Q: What does AMSET without the carriers' screening of phonons (r2SCAN's bands fitted to HSE06's, with spin-orbit coupling) give for CdGaSbS (space group Pmn2_1, #31) (temperature: 300, bands: hse06, carriers: holes, doping: 19)?
A: The p-type carrier mobility at 300 K computed with AMSET is 236 cm² V⁻¹ s⁻¹, the second-best-axis μp at 300 K computed with AMSET is 101 cm² V⁻¹ s⁻¹, the POP share of the total hole scattering rate at 300 K (pure crystal) is 87 %, the inverse hole lifetime due to polar phonons in the impurity-free crystal at 300 K is 26.8 per ps, the hole mobility at p = 10¹⁹ cm⁻³ and 300 K (AMSET) is 124 cm² V⁻¹ s⁻¹ and the electrical conductivity σ computed with AMSET for 10¹⁹ cm⁻³ hole doping at 300 K is 199 S/cm.